Simulation summary

compound, symmetry, method, result
NiCuSn2, P-3m1, r²SCAN, volume of the unit cell 70.83 Å³; number of atoms in the cell 4
Fe7PtMnNi5, P4mm, MACE-MPA-0 (machine-learned potential), volume of the unit cell 165.1 Å³; number of formula units Z 1
Ti3CuC2 MAX phase, -, GGA-PBEsol, volume of the unit cell 140.9 Å³; number of formula units Z 2; volume per atom 11.74 Å³
MgS, F-43m, GGA-PBEsol, volume of the unit cell (Z = 4) 180.6 Å³; volume per atom 22.57 Å³
MnFe5, P2/m, PET-OMat-S (machine-learned potential), volume of the unit cell 67.45 Å³; number of atoms in the cell 6
zinc-blende GaAs, F-43m, GFN1-xTB (tight binding), volume of the unit cell (8 atoms) 192.8 Å³
Ti3AlN2, P63/mmc, SevenNet-l3i5 (machine-learned potential), volume of the unit cell 143.9 Å³; number of atoms in the cell 12
Sm-type thulium, -, rev-vdW-DF2, "volume of the unit cell (hexagonal axes, 9 atoms) 260.1 Å³"
Li4RaSb2, R-3m, SCAN+rVV10, volume of the unit cell (hexagonal axes) 532.4 Å³; number of atoms in the cell 21; volume per atom 25.35 Å³
Cd2SSe, R-3m, rev-vdW-DF2, volume of the unit cell (hexagonal axes) 534.2 Å³; number of formula units Z 6
gamma-GaSe, R3m, rev-vdW-DF2, volume of the unit cell (hexagonal axes) 298.5 Å³; number of formula units Z 6
AlTiSbO6, P42nm, r2SCAN+U, volume of the unit cell 185.2 Å³; number of formula units Z 2; volume per atom 10.29 Å³
tetragonal strontium acetylide, I4/mmm, PET-OMAD-S (machine-learned potential), volume of the unit cell 110.6 Å³; number of atoms in the cell 6
bcc elemental iron, Im-3m, PET-OMat-S (machine-learned potential), volume of the unit cell (2 atoms) 22.77 Å³
CdZnS2, Pna21, HSE, volume of the unit cell 361.2 Å³; number of formula units Z 4
TiNb2, Cmmm, r²SCAN, volume of the unit cell 211.9 Å³; number of formula units Z 4